DFT results

1. V2CrRh intermetallic (space group P4/mmm): r2SCAN plasma energy 3.70 eV, square root of the mean-square Fermi velocity 3.32 ×10⁵ m/s, electrical resistivity times electron MFP 13.5 ×10⁻¹⁶ Ω m², smallest principal plasma frequency 3.38 eV, ω_p,max 3.85 eV, ρ_0λ along the best axis 12.4 ×10⁻¹⁶ Ω m²
2. Zr8C3N2 (space group C2/m): r2SCAN plasma energy 2.73 eV, square root of the mean-square Fermi velocity 3.57 ×10⁵ m/s, electrical resistivity times electron MFP 24.9 ×10⁻¹⁶ Ω m², smallest principal plasma frequency 1.91 eV, ω_p,max 3.30 eV, ρ_0λ along the best axis 17.7 ×10⁻¹⁶ Ω m²
3. ErZnAl intermetallic (space group P6_3/mmc): r2SCAN plasma energy 4.68 eV, square root of the mean-square Fermi velocity 5.13 ×10⁵ m/s, electrical resistivity times electron MFP 13.1 ×10⁻¹⁶ Ω m², smallest principal plasma frequency 4.17 eV, ω_p,max 4.91 eV, ρ_0λ along the best axis 12.8 ×10⁻¹⁶ Ω m²
4. FePd8Au3 intermetallic (space group P-1): r2SCAN plasma energy 5.04 eV, square root of the mean-square Fermi velocity 5.26 ×10⁵ m/s, electrical resistivity times electron MFP 12.7 ×10⁻¹⁶ Ω m², smallest principal plasma frequency 4.88 eV, ω_p,max 5.24 eV, ρ_0λ along the best axis 12.2 ×10⁻¹⁶ Ω m²
5. Sc2Au4ZnIn intermetallic (space group R-3m): r2SCAN plasma energy 5.24 eV, square root of the mean-square Fermi velocity 6.54 ×10⁵ m/s, electrical resistivity times electron MFP 12.8 ×10⁻¹⁶ Ω m², smallest principal plasma frequency 5.18 eV, ω_p,max 5.27 eV, ρ_0λ along the best axis 12.7 ×10⁻¹⁶ Ω m²
6. TaAu3Zn2 intermetallic (space group P4/mmm): r2SCAN plasma energy 6.72 eV, square root of the mean-square Fermi velocity 9.14 ×10⁵ m/s, electrical resistivity times electron MFP 10.2 ×10⁻¹⁶ Ω m², smallest principal plasma frequency 5.18 eV, ω_p,max 7.37 eV, ρ_0λ along the best axis 8.41 ×10⁻¹⁶ Ω m²
7. YRh4Ag (space group F-43m): r2SCAN plasma energy 4.62 eV, square root of the mean-square Fermi velocity 3.46 ×10⁵ m/s, electrical resistivity times electron MFP 8.94 ×10⁻¹⁶ Ω m²
8. Ba2Ag3In4Sn intermetallic (space group P-4m2): r2SCAN plasma energy 4.25 eV, square root of the mean-square Fermi velocity 6.40 ×10⁵ m/s, electrical resistivity times electron MFP 18.1 ×10⁻¹⁶ Ω m², smallest principal plasma frequency 2.97 eV, ω_p,max 4.76 eV, ρ_0λ along the best axis 14.5 ×10⁻¹⁶ Ω m²